First-principles data

* monoclinic RbTlCdSe3 in C2, monoclinic: r2SCAN+rVV10 total spin moment per formula unit 0.00 μB
* monoclinic Y15CrO16(O2)8 in Cm, monoclinic: r2SCAN (remark: the magnetic order is undecided) magnetic moment per formula unit 3.00 μB
* L10 FePt in P4/mmm, tetragonal: r2SCAN magnetic moment 3.56 μB per formula unit
* BaSrCoNiO5 in Pmmm: PBE (remark: another spin order may be lower) net moment 4.38 μB/formula unit
* rhombohedral CuSi4P3 in R3m, rhombohedral: HSE06 total magnetic moment 0.00 μB per formula unit
* tetragonal LiFe2Ga in I4/mmm, tetragonal: r2SCAN total magnetic moment 5.0 μB per formula unit
* hexagonal Mn3Ir3Ge2B in P-6, hexagonal: r2SCAN magnetic moment per formula unit 0.00 μB
* La2TiTeS4 in Pnma: r2SCAN+rVV10 magnetic moment per formula unit 0.00 μB
* monoclinic Sc2GaAlO6 in P2_1/c, monoclinic: r2SCAN net moment per formula unit 0.00 μB
* ScMoSi in P4/nmm: r2SCAN (remark: the magnetic order is undecided) net moment 0.17 μB/formula unit
* LuV2Zn9 in I41/amd: PBE net moment 0.00 μB/formula unit
* orthorhombic YGe2 in Cmmm, orthorhombic: r2SCAN magnetic moment per formula unit 0.00 μB
* monoclinic Na4CaFe3(PO4)4 in P2/m, monoclinic: r2SCAN+U (remark: the magnetic order is undecided) net moment 4.00 μB/formula unit
* CoNi2Mn in P2/m: LDA (remark: another spin order may be lower) magnetic moment 4.04 μB per formula unit
* monoclinic BaAuInO4 in C2/c, monoclinic: r2SCAN total magnetic moment per formula unit 0.00 μB
* MnZnGa4O8 in F-43m: HSE03 (remark: another spin order may be lower) net magnetic moment 5.00 μB per formula unit